Calculated properties

Within r2SCAN+rVV10, Ca₅MgBr₁₂ (C2/m) is found to have an energy above the convex hull of 8 meV/atom, a cohesive energy of 3.90 eV per atom and a density ρ of 3.50 g/cm3. Cu₃Au₄Ga₂ (C2/m) was studied in DFT-r2SCAN, where its Drude plasma frequency equals 7.63 eV, its rms electron group velocity at E_F equals 10.7 ×10⁵ m/s, its electrical resistivity times electron MFP equals 9.28 ×10⁻¹⁶ Ω m², its lowest plasma frequency ω_p equals 6.91 eV, its maximum plasma frequency equals 8.33 eV and its figure of merit ρλ along the optimal transport axis equals 7.93 ×10⁻¹⁶ Ω m². SmCoSi (P4/nmm) was studied in DFT-r2SCAN, where its bulk modulus B equals 80 GPa. Within DFT-r2SCAN, the Li 1s core level of Li₂Hg₈In₃ (Cmmm) (reference: lithium, in space group 229) is found to have a BE relative to E_F of 55.15 eV, a core-level shift of 0.45 eV, an initial-state contribution to the binding energy shift of 0.05 eV and a screening correction to the initial-state core-level shift of 0.40 eV. Li₃Dy₂HoSe₆ (C2/m) was studied in r2SCAN shifted to the HSE06 gap, where its static refractive index n(0) equals 2.47, its electronic contribution to the dielectric constant equals 6.10, its refractive index at 589 nm equals 2.64, its long-wavelength birefringence equals 0.109, its refractive-index anisotropy at 589 nm equals 0.149 and its photon energy at which the direct absorption coefficient reaches 1 μm⁻¹ equals 3.52 eV. Holes in Cu₂Ga₂TeSe₃ (C2) was studied in r2SCAN with spin–orbit coupling (remark: The undoped crystal's own electrons and holes change the coefficient by 10 μV/K or more up to 10¹⁸ per cm³ at 600 K and up to 10¹⁹ at 900 K, and the second set's often at heavier doping and lower temperature too. Those values, of which some even have their sign reversed, hang on the gap, and on giving electrons and holes the same relaxation time. r2SCAN usually makes a gap too narrow. HSE06 gives these bands a gap of 1.22 eV), where its S at carrier concentration 1e+18 cm⁻³ and T = 600 K equals 557 μV K⁻¹, its S at carrier concentration 1e+19 cm⁻³ and T = 600 K equals 412 μV K⁻¹, its S at carrier concentration 1e+20 cm⁻³ and T = 600 K equals 234 μV K⁻¹ and its S at carrier concentration 1e+21 cm⁻³ and T = 600 K equals 110 μV K⁻¹. Ge₄Sb₂S₇ (R-3m) (-2% [1-100] uniaxial strain) was studied in DFT-HSE06, where its computed E_g equals 0.52 eV. CrTe₂ (P6₃mc) was studied in r2SCAN+rVV10 (remark: metallic, and in good metals electrons carry most of the heat), where its bulk modulus divided by modulus of rigidity equals 2.74, its longitudinal elastic wave velocity (v_l) equals 2.93 km/s, its transverse acoustic velocity equals 1.45 km/s, its average elastic wave velocity v_m equals 1.63 km/s, its T_Debye equals 163 K and its glass limit of κ_lat equals 0.37 W/m·K.